According to PBEsol, Zr6CO2 (#162) has a density of states within about 0.2 eV of the Fermi level of 0.919 states/eV per atom, a shear modulus (Hill average) of 70.44 GPa, a Young's modulus (Hill average) of 185.8 GPa, an elastic constant C11 of 281.0 GPa, an elastic constant C12 of 120.2 GPa and an elastic constant C13 of 112.1 GPa.